DFT results

## SrNbNO2 (I4cm)
SevenNet-0 (machine-learned potential) results
unit cell volume: 273.3 Å³
number of atoms in the cell: 20

## RhSb2O6 (P42/mnm)
r2SCAN results
unit cell volume: 213.8 Å³
number of formula units Z: 2